Simulation summary

r2SCAN meta-GGA predicts that Al$_{6}$P$_{3}$AsSb$_{2}$ (space group No. 156) has a second-order elastic constant C$_{13}$ of 36.70 GPa, a second-order elastic constant C$_{33}$ of 151.8 GPa, a second-order elastic constant C$_{44}$ of 36.81 GPa, a Poisson's ratio (Hill) of 0.256, a Vickers hardness (empirical model) of 6.423 GPa and a polycrystalline longitudinal sound velocity of 6.224 km s⁻¹.
r²SCAN+rVV10 gives K2Pb2USe6 (space group C2/m, #12) a 3p orbital population per K atom (occupied states) of 6.0, a VBM-referenced center of mass of the occupied K 3p partial DOS of -13.35 eV, a 6s orbital population per Pb atom (occupied states) of 1.9, a VBM-referenced center of mass of the occupied Pb 6s partial DOS of -6.62 eV, a 6p orbital population per Pb atom (occupied states) of 1.6 and a 6d orbital population per U atom (occupied states) of 2.9.
r²SCAN+rVV10 predicts that C$_{21}$H$_{15}$ClO (space group No. 9) has a calculated E$_{g}$ (direct) of 2.31 eV.
r²SCAN+U gives PaNpVO$_{6}$ (space group No. 163) a 6d orbital population per Pa atom (occupied states) of 1.6, a VBM-referenced center of mass of the occupied Pa 6d partial DOS of -4.90 eV, a 5f orbital population per Pa atom (occupied states) of 1.5, a VBM-referenced center of mass of the occupied Pa 5f partial DOS of -3.37 eV, a 6d orbital population per Np atom (occupied states) of 1.3 and a VBM-referenced center of mass of the occupied Np 6d partial DOS of -4.62 eV.
r2SCAN meta-GGA gives MgGeZn3O5 (space group Imm2) a calculated lowest direct bandgap of 1.301 eV.
r2SCAN meta-GGA gives ScZrAs2 (space group R-3m) a bulk modulus of 108 GPa.
r2SCAN meta-GGA predicts that Ba3Rh2Zn4 (space group C2/m) has a Ba 5d PDOS at E$_{F}$ (states/eV/Ba atom) of 0.54, a Rh 4d PDOS at E$_{F}$ (states/eV/Rh atom) of 0.36 and a Zn 3d PDOS at E$_{F}$ (states/eV/Zn atom) of 0.007.
r2SCAN meta-GGA predicts that RhBO3 (space group R-3c) has a ΔE$_{f}$ of -1.76 eV/atom.
r²SCAN+rVV10 with HSE06 band edges predicts that orthorhombic Pd$_{7}$Se$_{4}$(100) on tetragonal BaSe$_{3}$(001) (remark: this method failed a lab check: a barrier's change between two metals on one substrate) has a barrier height Φ$_{Bn}$ of 0.90 eV and a barrier height Φ$_{Bp}$ of 0.96 eV.
derived from HSE06 and from an estimate of the branch point (r²SCAN+rVV10) gives CaIn$_{2}$P$_{2}$ (space group No. 194) a shifted branch point energy E$_{BP}$ above the conduction band edge of -1.354 eV.
r²SCAN with HSE06 band edges gives the CdSe(10-10)–Ti$_{5}$Ge$_{3}$ interface (remark: this method failed a lab check: a barrier's change between two contacts on one III–V crystal; this method failed a lab check: a barrier's change between two nitrides or other such compounds on Si or Ge) a barrier height Φ$_{Bn}$ of 0.129 eV and a barrier height Φ$_{Bp}$ of 1.29 eV.
r²SCAN+rVV10 gives K$_{4}$PdAs$_{2}$S$_{8}$ (space group No. 2) an arsenic electric field gradient (V$_{zz}$) of 5.35 ×10²¹ V/m², a quadrupole asymmetry parameter for arsenic of 0.99, a modulus of the arsenic nuclear quadrupole coupling e²Qq/h of 40.3 MHz and a frequency of the uppermost As NQR line of 23.2 MHz.
r²SCAN+SOC gives the (100) facet of Rh$_{2}$In$_{2}$Sn (space group No. 127) (3.5 Å film) a D(E) averaged from about 0.2 eV below to about 0.2 eV above E$_{F}$ of 0.714 states/eV per atom.
r²SCAN+rVV10 gives BaV$_{2}$O$_{2}$F$_{8}$ (space group No. 2) a pressure coefficient of the band gap dE_g/dP of -26.5 meV/GPa, a calculated ∂E$_{g}$/∂(ln V) of 0.96 eV, a calculated dE_g^dir/d ln V of 0.83 eV and a bulk modulus B of 36.1 GPa.
r2SCAN meta-GGA gives Hf$_{6}$CuTe$_{2}$ (space group No. 189) an unscreened free-carrier plasma energy ħω_p of 2.41 eV, a minimum unscreened plasma energy over polarizations of 1.19 eV, an energy of the lowest plasmon mode of 18.33 eV, a percentage of solar radiation absorbed by an opaque slab of 44 %, a daylight transmittance of a 10 nm film of 25 % and a hyperbolic bandwidth of 0.00 eV.
r²SCAN+U+rVV10 gives KAg$_{2}$MoCl$_{8}$ (space group No. 2) a free-carrier plasma frequency of 0.40 eV, a Fermi velocity v$_{F}$ (rms) of 1.36 ×10⁵ m/s, a ρ$_{0λ}$ product of 481 ×10⁻¹⁶ Ω m², a min. plasma freq. of 0.16 eV, an ω$_{p}$,max of 0.58 eV and an electrical resistivity times electron mean free path (ρ·λ) for transport along the best axis of 245 ×10⁻¹⁶ Ω m².